Compound	Symmetry	Theory	Volume by AFQMC [Å³ per atom]	Bulk modulus by AFQMC [GPa]
Ga2 Ge1 Mg1 N4	I4̄2m	AFQMC on the volume (with the RPA's size correction and r2SCAN's curve)	11.60	179